First-principles data

r2SCAN+D3(BJ) predicts that Ge2TeSe6 in P-31m has a volume of the conventional unit cell of 224.2 Å³, a number of atoms in the cell of 9 and a volume per atom of 24.91 Å³. r2SCAN+U+rVV10 gives Li4O16Sn3V5 in P1 a volume of the unit cell (Z = 1) of 299.6 Å³. r2SCAN+U predicts that CaCu3Ga2Nb2O12 in Pn-3 has a volume of the conventional unit cell (Z = 2) of 415.6 Å³ and a volume per atom of 10.39 Å³. PBEsol predicts that GeNi4Si3 in R3 has a unit-cell volume (hexagonal axes) of 278.0 Å³, a number of formula units Z of 3 and a volume per atom of 11.59 Å³.